Simulation summary

| Compound | Space group | Method | Unit cell volume (hexagonal axes) [Å³] | Number of atoms in the cell | Volume per atom [Å³] |
|---|---|---|---|---|---|
| rhombohedral graphite (carbon) | R-3m | vdW-DF-cx | 51.39 | 6 | 8.566 |